Crystal, Space group, Theory, RPA underestimation of the cohesive energy [eV per atom]
CaAl12Si4O27, P-3, derived from diffusion Monte Carlo on cohesion (with LDA's fixed nodes) and from the RPA on formation and cohesion (on r²SCAN's orbitals), 0.29
monoclinic Na3BP2, P2_1/c, derived from diffusion Monte Carlo on cohesion (with LDA's fixed nodes) and from the RPA on formation and cohesion (on r²SCAN's orbitals), 0.09